Calculated properties

Calculations on monoclinic AlBa₅ (C2/m) with r2SCAN yield a shear modulus of 7.0 GPa, a Young's modulus of 17.1 GPa, a Poisson ratio of 0.22, a density of 3.53 g/cm³, a hydrostatic bulk modulus of 10.0 GPa and a universal anisotropy index of 0.63.